r²SCAN+rVV10 with HSE06 band edges run on Rb2Zn2AsP (P-6m2), As(Zn), site 1c at 1/3 2/3 0 (remark: further charges may be stable) finished: unpaired electron count at charge +1 = 0.00, unpaired electron count at charge 0 = 1, unpaired electron count at charge -1 = 0.00
r²SCAN+rVV10 with HSE06 band edges run on SrCa2Te3 (Immm), Li on Ca's site (remark: further charges may be stable) finished: unpaired electron count at charge 0 = 1, unpaired electron count at charge -1 = 0.00
r²SCAN with HSE06 band edges run on Ba2Zr7O16 (R-3), F(O), site 18f at 0.01 0.27 0.96 (remark: further charges may be stable) finished: unpaired electron count at charge +1 = 0.00, unpaired electron count at charge 0 = 1
r²SCAN with HSE06 band edges run on fergusonite LaNbO4 (C2/c), Zr on La's site (remark: further charges may be stable) finished: unpaired electron count at charge +1 = 0.00, unpaired electron count at charge 0 = 1
r²SCAN with HSE06 band edges run on m-HfO2, Ce(Hf) (remark: further charges may be stable) finished: unpaired electron count at charge 0 = 0.00, unpaired electron count at charge -1 = 1
r²SCAN+rVV10 with HSE06 band edges run on C20H4F10O6 (P2_1/c), V(C), site 4e at 0.33 0.7 0.42 finished: unpaired electron count at charge 0 = 0.00, unpaired electron count at charge -1 = 1
r²SCAN with HSE06 band edges run on Y2MoO3(SeO3)3 (P-1), vanadium on the molybdenum site finished: unpaired electron count at charge +2 = 1, unpaired electron count at charge 0 = 1, unpaired electron count at charge -1 = 0.00
r²SCAN with HSE06 band edges run on IrV3O9 (C2/c), W(V), site 8f at 0.12 0.1 0.18 (remark: further charges may be stable) finished: unpaired electron count at charge +1 = 0.00, unpaired electron count at charge 0 = 1